Calculations on RuCo4NiGa2 in R-3m with PBEsol+DMFT yield a maximum long-time d-shell magnetic moment in the paramagnetic phase of 0.849 Bohr magnetons, a largest instantaneous d-shell magnetic moment of 1.646 Bohr magnetons and an effective mass enhancement of 2.442.
With PBEsol+DMFT, we obtain for tetragonal Ru₄CoAu₄ in I4/mmm (ε_biax = -3.6% in the (100) plane) a maximum long-time d-shell magnetic moment in the paramagnetic phase of 1.449 Bohr magnetons, a largest instantaneous d-shell magnetic moment of 1.815 Bohr magnetons and an effective mass enhancement of 1.986.
With PBEsol+DMFT, we obtain for orthorhombic Mg₂VPN₄ in Fmm2 a maximum long-time d-shell magnetic moment in the paramagnetic phase of 1.899 Bohr magnetons and a largest instantaneous d-shell magnetic moment of 2.195 Bohr magnetons.
Calculations on monoclinic MnAu₄ in C2/m with PBEsol+DMFT (remark: not the ground state) yield a maximum long-time d-shell magnetic moment in the paramagnetic phase of 3.882 Bohr magnetons and a largest instantaneous d-shell magnetic moment of 3.970 Bohr magnetons.